1. CdLiCsS2 (P3m1): MS2 volume 26.0 Å³ per atom
2. LaMg3Ca2 (P4/mmm): SevenNet-0 (machine-learned potential) volume 31.2 Å³ per atom
3. AuInAs2 (C2/m): r²SCAN volume 22.4 Å³ per atom
4. Ga2AsP (Pmc21): HSE06 volume 21.6 Å³ per atom
5. NbHS2 (R3m): r2SCAN+rVV10 volume 15.1 Å³ per atom
6. HfCu2Te2Se (C2/m): r²SCAN volume 23.9 Å³ per atom
7. PdPtAl2 (P4/mmm): GGA-PBEsol volume 14.2 Å³ per atom
8. NbSi3C2Ge2 (P-4m2): vdW-DF2 volume 16.2 Å³ per atom
9. Co3RuMoNb (R3m): PET-OMat-S (machine-learned potential) volume 13.1 Å³ per atom
10. PdNb6Ta (Pm-3): BLYP volume 18.7 Å³ per atom
11. Cs2InBTe5 (Cc): r2SCAN+rVV10 volume 39.6 Å³ per atom
12. Ga3In3N4Sb2 (P3m1): GGA-PBEsol volume 18.0 Å³ per atom